RuYRa2O6 in Fm-3m by r2SCAN => unit cell volume (Z = 4) 601.2 Å³, volume per atom 15.03 Å³
Au5Lu in F-43m by SevenNet-0 (machine-learned potential) => unit-cell volume (24 atoms) 472.3 Å³
GaAlNiIr2Zr3Mg in Pm by PBEsol => unit-cell volume 151.5 Å³, number of atoms in the cell 9
SnRh5Sc2B2 in P4/mbm by r2SCAN => cell volume 276.2 Å³, number of atoms in the cell 20
Mo4Ta4Nb in Imm2 by SevenNet-l3i5 (machine-learned potential) => cell volume 308.2 Å³, number of formula units Z 2
beta-Pt3Nb by r2SCAN => cell volume (Z = 4) 250.7 Å³, volume per atom 15.67 Å³
SrB2PbO6 in R-3 by MACE-MPA-0 (machine-learned potential) => cell volume (hexagonal axes) 394.4 Å³, number of formula units Z 3
InPt2Sc in P4/mmm by PBEsol => cell volume (4 atoms) 69.20 Å³
VSe4 in P4/mcc by HSE06 => unit cell volume 205.6 Å³, number of formula units Z 2
C24H26Co in P-1 by r²SCAN+rVV10 => unit cell volume 458.5 Å³, number of formula units Z 1
Al4InZnAs5Te in Pc by r2SCAN => volume of the conventional unit cell 590.4 Å³, number of atoms in the cell 24, volume per atom 24.60 Å³
PdSc2Si2 in P4/mbm by PBEsol => volume of the conventional unit cell 165.4 Å³, number of atoms in the cell 10, volume per atom 16.54 Å³
InAl3Sb4 in Amm2 by PBE => unit-cell volume (16 atoms) 506.9 Å³, volume per atom 31.68 Å³
Sn2NiPd2Au in P3m1 by AM05 => unit cell volume (Z = 1) 96.94 Å³
KRb2GeBr5 in Cmc2_1 by r²SCAN+rVV10 => unit cell volume (36 atoms) 1225 Å³
SrNbVO6 in P4/mmm by r2SCAN => unit cell volume 228.4 Å³, number of atoms in the cell 18, volume per atom 12.69 Å³
Sn2ZrS6 in C2/m by r²SCAN+D3(BJ) => conventional cell volume (Z = 2) 415.3 Å³
ordered PbS0.25Se0.75 in I4/mmm by r2SCAN (remark: doubtful: the cells may differ in a second way, such as a distortion that only some of them made, so their differences needn't come from the stated change) => volume of the conventional unit cell (32 atoms) 913.8 Å³
Y4AsBi3 in Cmmm by mBEEF => unit-cell volume (16 atoms) 473.0 Å³
MnZrBa2O6 in Fm-3m by PBEsol+U (remark: not the ground state) => cell volume V 520.4 Å³, number of atoms in the cell 40
ordered RuCl0.5Br2.5 in Amm2 by PBE+D3(BJ) => cell volume 406.2 Å³, number of atoms in the cell 16
Ba2In3GaO8 in R-3m by PBEsol => unit cell volume (hexagonal axes) 640.3 Å³, number of atoms in the cell 42, volume per atom 15.24 Å³
ordered Li2Ge0.5Si0.5O3 in Pmn2_1 by r2SCAN => cell volume (24 atoms) 243.6 Å³
Nb2TaTiGe2 in P4mm by r2SCAN => cell volume 102.0 Å³, number of formula units Z 1